DFT results

According to HISS+SOC, La$_{4}$Sc$_{4}$SeS [C2/m] has a conventional cell volume of 579.5 Å³, a number of atoms in the cell of 20 and a volume per atom of 28.97 Å³. According to PBE, SnSi4Ge2C3 [Cm] has a conventional cell volume (20 atoms) of 309.6 Å³ and a volume per atom of 15.48 Å³.